Simulation summary

MACE-MPA-0 (machine-learned potential) run on Nb2Ru3 (I4/mmm) finished: elastic stiffness constant C44 = 66.19 GPa, νH = 0.401
r2SCAN meta-GGA run on Li2La3AmSb2O12 (P1) finished: E_f = -2.79 eV per atom
DD-r2SCANH run on MnAlF5 (Immm), +2.4% biaxial strain in the (100) plane finished: maximum local spin moment = 4.522 Bohr magnetons; vs expt.: unstrained MnAlF5 (phase not stated): ordered moment 4.05 μB (for Mn, 1.2 K)
DFT (PBEsol) run on Zr5Co (P4/mmm) finished: frequency of the lowest Γ-point optical mode (negative values denote imaginary frequencies) = 58.93 1/cm
r2SCAN shifted to the HSE06 gap with spin–orbit coupling run on LaBi3Te6 (P21/m) finished: n(0) = 4.53, electronic contribution to the dielectric constant = 20.5, refractive index at a wavelength of 589 nm = 4.27, birefringence Δn at long wavelengths = 0.510, birefringence (λ = 589 nm) = 0.200, direct absorption edge (α = 1 μm⁻¹) = 0.47 eV
r2SCAN meta-GGA run on Hf4Cu2S (C2/m) finished: average Bader volume of Hf = 16.7 Å3, average Bader volume of Cu = 19.9 Å3, average Bader volume of S = 19.8 Å3
r2SCAN+rVV10 run on Be2CoTe3 (Imm2) finished: maximum local moment m_max = 2.24 Bohr magnetons, spontaneous magnetization = 0.00 T, energy advantage of parallel spin alignment over the best alternative arrangement = -100 meV per magnetic atom
r2SCAN meta-GGA run on PdPt6Cu5 (P2/m) finished: unscreened Drude plasma frequency ħω_p = 5.16 eV, minimum unscreened plasma energy over polarizations = 4.24 eV, plasmonic quality factor −ε1/ε2 at 633 nm = 0.80, solar absorptance of an opaque sample = 27 %, daylight transmittance of a 10 nm film = 24 %, width of the hyperbolic frequency range = 0.00 eV
r2SCAN with spin–orbit coupling run on Ag2GaAlTe4 (I-4), electrons finished: thermoelectric power at 600 K and a carrier density of 1e+18 cm⁻³ = -378 uV/K, thermoelectric power at 600 K and a carrier density of 1e+19 cm⁻³ = -217 uV/K, thermoelectric power at 600 K and a carrier density of 1e+20 cm⁻³ = -124 uV/K, thermoelectric power at 600 K and a carrier density of 1e+21 cm⁻³ = -57 uV/K
PET-OMAD-S+D3(BJ) (machine-learned potential) run on TiSnPtS6 (R3) (remark: doubtful: it relaxed to a cell whose proportions differ from the given one's by over 8%; without LO-TO splitting) finished: maximum zone-center phonon frequency (no LO-TO splitting) = 332 1/cm
r2SCAN meta-GGA run on RuIr3Si2 (Pmc21) finished: resistivity × MFP, worst axis = 22.8 ×10⁻¹⁶ Ω m²
HSE06 hybrid DFT run on Cu2MgGeTe4 (I-42m), point defect N(Te) finished: (0/-) CTL above the VBM = 0.05 eV, (0/-) CTL below the CBM = 0.83 eV
r2SCAN+rVV10 run on C12H22Er2O23 (P1) finished: O 2p electron count per atom (filled states) = 4.8, band center ε_2p − E_VBM of occupied O states = -3.25 eV
DFT (PBEsol) run on BaMgPH (P3m1) finished: bulk modulus K = 43 GPa
r2SCAN with HSE06 band edges run on Al2Se3 (Cc), point defect Ti(Al), 4a site (0, 0.07, 0), most favorable growth conditions for the defect finished: E_form at the VBM (q = +1) = -0.03 eV, E_form at the VBM (q = 0) = 0.75 eV, E_form at the VBM (q = -1) = 2.92 eV, E_form at the VBM (q = -2) = 6.45 eV, E_form at the VBM (q = -3) = 9.38 eV
r2SCAN+rVV10 run on C6H10N8O12Sr (C2/c) finished: formation energy relative to the convex hull = 471 meV/atom, cohesion energy = 4.46 eV per atom, mass density = 2.19 g/cm^3
r2SCAN+rVV10 run on La6IrS5 (C2/m) finished: imaginary part of the interband dielectric function at 3 eV = 7.6, imaginary part of the interband dielectric function at 5 eV = 5.5
r2SCAN meta-GGA run on Y2FeRu3 (R-3m) finished: resistivity × MFP, worst axis = 19.5 ×10⁻¹⁶ Ω m², charge-current spin polarization Pj = 5 %
r2SCAN meta-GGA run on TaMoCN (Imm2) finished: single-crystal elastic constant C44 = 246 GPa, single-crystal elastic constant C55 = 236 GPa, single-crystal elastic constant C66 = 271 GPa
r2SCAN meta-GGA run on Zn2PN3 (Cmc21), for T = 300 K finished: phonon thermal conductivity (κph) = 30 W/mK, isotopically pure lattice thermal conductivity = 31 W/mK, lattice thermal conductivity at a grain size of 100 nm = 9.3 W/mK, phonon thermal diffusivity = 11 mm²/s, CV/V = 2.64 MJ/(m³ K), heat-capacity-weighted anharmonic phonon linewidth as a percentage of frequency = 1.1
r2SCAN meta-GGA run on amorphous Fe69P17Ti14 (remark: a learned potential made the glass) finished: ρ = 6.689 g/cm^3, mean coordination number ⟨r⟩ = 12.275, mean bond length = 2.608 Å, formation energy relative to the pure elements = -0.201 eV per atom
r2SCAN meta-GGA run on Pd2Si3 (P63/mmc) finished: plasma energy = 6.47 eV, root mean square (RMS) electron velocity on the Fermi surface = 10.2 ×10⁵ m/s, ρλ = 12.3 ×10⁻¹⁶ Ω m², minimum unscreened plasma frequency = 6.02 eV, plasma frequency along the direction where it is highest = 6.69 eV, resistivity–mean free path product along the best axis = 11.4 ×10⁻¹⁶ Ω m²
r2SCAN+rVV10 run on Nd2O2(SO4) (C2/c), (101) slab finished: surface energy = 0.97 J m⁻²
r2SCAN meta-GGA run on rock-salt TiC finished: imaginary part of the interband dielectric function at 3 eV = 18, imaginary part of the interband dielectric function at 5 eV = 11
PET-OMat-S (machine-learned potential) run on SrSnN2 (I-42d) finished: E_f = -0.39 eV per atom
r2SCAN+U run on TbNi(SO4)(OH)3 (Pnma) (remark: 4f levels left out) finished: formation energy relative to the convex hull = 0.0 meV/atom, mass density = 4.65 g/cm^3, total magnetic moment μ_tot excluding 4f electrons = 0.00 μB per formula unit
r2SCAN meta-GGA run on Y2NiIr3Ge4 (P-4m2) finished: Ge 4s electron count per atom (filled states) = 1.4, germanium 4s band centre (filled states only, Fermi level at zero) = -9.61 eV, Ge 4p electron count per atom (filled states) = 2.9, germanium 4p band centre (filled states only, Fermi level at zero) = -4.06 eV
r2SCAN meta-GGA run on LaZn2In2 (I4/mmm) finished: reflectance (λ = 450 nm) = 59 %, reflectance (λ = 550 nm) = 57 %, reflectance (λ = 633 nm) = 59 %, reflectance (λ = 650 nm) = 59 %
HSE06 hybrid DFT run on AgTiO(AsO4) (C2/c), (110) slab, terminated by O over AgOAs, from the bulk band edges finished: surface ionization energy = 7.67 eV
DFT-LDA run on Ir2TaAl (I4/mmm) finished: E_f = -0.74 eV per atom
r2SCAN meta-GGA run on CuAu3In (Pmmn) finished: lightness (L*) = 83, CIELAB a* = 9, b* = 5, metric chroma C*ab = 10
r2SCAN meta-GGA run on Zr3Pd12In (P4/mmm) finished: Zr 4d electron count per atom (filled states) = 2.8, zirconium 4d band centre (filled states only, Fermi level at zero) = -3.32 eV, Pd 4d electron count per atom (filled states) = 9.3, palladium 4d band centre (filled states only, Fermi level at zero) = -3.21 eV, In 5s electron count per atom (filled states) = 1.2, indium 5s band centre (filled states only, Fermi level at zero) = -5.76 eV